According to DFT-PBEsol, orthorhombic Fe₅Ru₄Si₃ (Imm2, #44) (remark: another spin order may be lower) has a magnetic moment of 11.94 μB/formula unit.
According to r2SCAN+rVV10, triclinic CrPS₄ (P1̄, #2) has a net magnetic moment of 0.00 μB per formula unit.